Formula	Symmetry	Method	Result
MgPbSeTe	P3m1, #156	PET-OMat-S (machine-learned potential)	volume of the conventional unit cell 143.9 Å³; number of formula units Z 1; volume per atom 35.97 Å³
PdRh2Ti	P4/mmm, #123	WC	volume of the conventional unit cell 56.19 Å³; number of formula units Z 1; volume per atom 14.05 Å³
Pt5Cu3	Cmmm	DFT-PBEsol	volume of the conventional unit cell 220.1 Å³; number of formula units Z 2
Al2Zn5Ag	Pbam, #55	DFT-r2SCAN	volume of the conventional unit cell (Z = 2) 243.0 Å³; volume per atom 15.19 Å³
CdGeSi2O7	C2, #5	DFT-PBE	volume of the conventional unit cell 247.8 Å³; number of formula units Z 2; volume per atom 11.26 Å³
LaCuOS	P4/nmm	MACE-MPA-0 (machine-learned potential)	volume of the conventional unit cell (Z = 2) 136.7 Å³; volume per atom 17.08 Å³
VNb2TaN4	Pmm2, #25	PET-OMAD-S (machine-learned potential)	volume of the conventional unit cell 81.06 Å³; number of atoms in the cell 8
SnBiAu2	P-6m2, #187	DFT-PBEsol	volume of the conventional unit cell (4 atoms) 95.72 Å³
VAcO3	I4/mcm, #140	DFT-r2SCAN	volume of the conventional unit cell 500.4 Å³; number of formula units Z 8
2H delafossite copper indium oxide	-	r2SCAN+U+rVV10	volume of the conventional unit cell 108.5 Å³; number of atoms in the cell 8; volume per atom 13.56 Å³
Pt2Tm	Fd-3m, #227	DFT-PBE	volume of the conventional unit cell (Z = 8) 446.6 Å³; volume per atom 18.61 Å³
SiGe5P8	Pm, #6	DFT-r2SCAN	volume of the conventional unit cell (14 atoms) 318.6 Å³
TlNaRb2I4	P2/m, #10	DFT-PBEsol	volume of the conventional unit cell (8 atoms) 341.0 Å³
HgCd2MgTe4	P3m1, #156	DFT-r2SCAN	volume of the conventional unit cell 279.9 Å³; number of formula units Z 1
Au2Fe3	I4/mmm, #139	DFT-r2SCAN	volume of the conventional unit cell 142.4 Å³; number of formula units Z 2; volume per atom 14.24 Å³
tetragonal SrZrO3	I4/mcm	rigid-ion Morse (force field)	volume of the conventional unit cell (Z = 4) 282.4 Å³